Within r²SCAN, brownmillerite In<sub>2</sub>Sr<sub>2</sub>O<sub>5</sub> ((100) in-plane biaxial strain of -0.8%) is found to have a longest In bond length in the first coordination shell of 2.275 Å and a lattice strain perpendicular to the (100) planes of 0.848 %.
Within r²SCAN, AuIn2 [Pnma] (+1.6% biaxial strain in the (100) plane) is found to have a longest In bond length in the first coordination shell of 3.582 Å and a lattice strain perpendicular to the (100) planes of -2.240 %.